Simulation summary

| crystal | space group | system | measured | functional | remark | result |
|---|---|---|---|---|---|---|
| orthorhombic Na₂EuInSb₂ (sodium europium indium antimonide) | Pmc2₁ | - | - | r2SCAN+rVV10 | - | formation energy -0.66 eV per atom |
| trigonal CsFeO₈S₂ | P3̄ | substitutional N impurity at the O site (N(O)) (2-fold site), 4.17% N doping | - | PBEsol | not the ground state | net spin moment of the cell 14 μB; largest spin moment on one atom 3.941 μB |
| rhombohedral Y-Mn-Au compound Y₃MnAu₅ | R3̄ | - | - | r2SCAN | - | mean on site force constant (Y) 93 N/m; mean on site force constant (Mn) 75 N/m; mean on site force constant (Au) 73 N/m |
| tetragonal Pd-Co-Fe compound PdCoFe₄ | P4/mmm | - | - | SevenNet-l3i5 (machine-learned potential) | doubtful: it relaxed to a cell whose proportions differ from the given one's by over 8%; without LO-TO splitting | highest zone-center phonon 336 cm⁻¹ |
| monoclinic Mg₅FeCl₁₂ (magnesium iron chloride) | C2/m | - | - | HSE06 | - | theoretical band gap 3.76 eV |
| (110)-oriented CsCl-type CsH surface | Pm3̄m | slab thickness = 7.9 Å | CsH (Fm-3m): band gap = 4.4 eV (at zero pressure) | HSE06 | - | theoretical smallest direct gap 3.419 eV |
| rhombohedral Y-Pd-Al compound YPd₄Al₃ | R3̄m | - | - | r2SCAN | metallic, and in good metals electrons carry most of the heat | bulk over shear modulus 2.31; longitudinal sound speed 5.10 km/s; transverse sound speed 2.67 km/s; mean sound speed 2.99 km/s; Debye temperature 348 K; minimum lattice thermal conductivity 0.89 W/(m K) |
| MgSeO3 | Pnma | - | - | r2SCAN | - | mean Bader charge (Mg) 1.77 e; mean Bader charge (Se) 2.07 e; mean Bader charge (O) -1.28 e |
| monoclinic Ag₂Se₃SiTeZn | Cm | - | - | DD-RSH-CAM with spin-orbit coupling | - | theoretical excess of the least direct gap over the band gap by DD-RSH-CAM 0.03 eV |
| Ti5Mo2 | R-3m | - | - | r2SCAN | - | formation energy -0.03 eV per atom |
| double perovskite O₆Sr₂TaY | - | substitutional Ni impurity at the Ta site (Ni(Ta)), in the growth limit that most favours this defect | - | r2SCAN with HSE06 band edges | further charges may be stable | formation energy with Fermi level at valence band top (charge +1) 1.16 eV; formation energy with Fermi level at valence band top (charge 0) 2.00 eV; formation energy with Fermi level at valence band top (charge -1) 3.17 eV; formation energy with Fermi level at valence band top (charge -2) 6.13 eV; formation energy with Fermi level at valence band top (charge -3) 9.32 eV |
| orthorhombic Mg₂TaN₃ (magnesium tantalum nitride) | Cmc2₁ | - | - | r2SCAN | - | mean Bader basin volume (Mg) 5.3 Å³; mean Bader basin volume (Ta) 11.8 Å³; mean Bader basin volume (N) 18.8 Å³ |